formula	symmetry	functional	result
Si7C	Pm, no. 6	GFN1-xTB (tight binding)	unit cell volume (Z = 1) 151.4 Å³
Cs2LiRhF6	P-3m1, no. 164	DFT (r2SCAN)	cell volume V (Z = 1) 171.1 Å³
La6AgAu3	Amm2, no. 38	DFT-PBEsol	volume of the conventional unit cell (20 atoms) 539.4 Å³; volume per atom 26.97 Å³
InGaPSb	Pmm2	PET-OMat-S (machine-learned potential)	cell volume 112.7 Å³; number of atoms in the cell 4; volume per atom 28.17 Å³
MgSnSb2	I-42d, no. 122	DFT-PBE	unit cell volume (16 atoms) 572.5 Å³; volume per atom 35.78 Å³
Cu4SnGeS6	Cm, no. 8	DFT (r2SCAN)	unit cell volume 459.1 Å³; number of atoms in the cell 24
K2HOBr	P21/m	hybrid DFT (HSE06)	conventional cell volume (10 atoms) 236.1 Å³
TmFeGa4	Cmcm	DFT-PBE	cell volume V 410.6 Å³; number of atoms in the cell 24